Calculated properties

Crystal	Symmetry	System	Method	Remark	Result
Rb₂In₂PbSn	P4mm, #99	+3.6% shear, axes [001] and [110]	WC	doubtful	N(E) within ~0.2 eV of EF 0.216 states/eV per atom
TiAg	R-3m	-	PBEsol	-	N(E) within ~0.2 eV of EF 1.297 states/eV per atom; mean Fermi speed 3.222 10⁵ m/s; energy difference ΔE with respect to the P4/mmm phase 69.23 meV/atom
Ba₆Y₂Ti₄O₁₇	P6₃/mmc, #194	-	r2SCAN	-	formation energy from the elements -3.44 eV/atom
La4BiSb2Se	P2/m	-	r²SCAN+rVV10	-	Fermi-level DOS projected onto La 5d orbitals (per eV per La atom) 0.44; Fermi-level DOS projected onto La 4f orbitals (per eV per La atom) 0.069; Fermi-level DOS projected onto Bi 6s orbitals (per eV per Bi atom) 0.001; Fermi-level DOS projected onto Bi 6p orbitals (per eV per Bi atom) 0.083; Fermi-level DOS projected onto Sb 5s orbitals (per eV per Sb atom) 0.001; Fermi-level DOS projected onto Sb 5p orbitals (per eV per Sb atom) 0.067
Hf₄CuZn	P4/mmm, #123	-	r2SCAN	-	Fermi-level DOS projected onto Hf 5d orbitals (per eV per Hf atom) 0.59; Fermi-level DOS projected onto Cu 3d orbitals (per eV per Cu atom) 0.096; Fermi-level DOS projected onto Zn 3d orbitals (per eV per Zn atom) 0.012
YSiO	R3̄m, #166	-	r2SCAN	-	G 70.4 GPa; Young's modulus E 175 GPa; ν 0.24; density ρ 4.28 g/cc; inverse volume compressibility 113 GPa; elastic anisotropy (universal index) 0.13
Tb₃Cu₃Sb₄	I4̄3d, #220	-	r2SCAN	-	1D u_rms(Tb) at 0 K 0.036 Å; 1D u_rms(Cu) at 0 K 0.044 Å; 1D u_rms(Sb) at 0 K 0.035 Å
SrCa₂O₃	P3̄m1, #164	-	r2SCAN	-	computed minimum vertical gap between the valence and conduction bands 4.23 eV
Hf3Rh2In3	P-62m	-	PBEsol + spin-orbit coupling	-	unscreened plasma energy ħω_pl 3.5 eV; root-mean-square Fermi velocity 0.46 ×10⁶ m/s; ħω_ln 12 meV; Allen–Dynes root-mean-square phonon frequency ω2 14 meV; product λ⟨ω²⟩ of electron-phonon coupling strength and mean-square phonon energy 67 meV²; phonon energy at which the cumulative electron-phonon coupling λ(ω) reaches half its total 12 meV
Ba4CaCu2O6(CO3)	Amm2	-	r2SCAN	signs depend on the cell's orientation	e15 coefficient 0.01 C m⁻²; e24 coefficient -0.01 C m⁻²; e31 coefficient 0.14 C m⁻²; e32 coefficient 0.17 C m⁻²; e33 coefficient 0.17 C m⁻²
Mn₆CoPt	P4/mmm, #123	point defect Ir_Co, 1/4 substitution	PBEsol	doubtful	energy of substitution -0.44 eV
CdMg₃ZnS₂Te₃	Cm, #8	-	SOGGA	-	electron effective mass 0.16 mₑ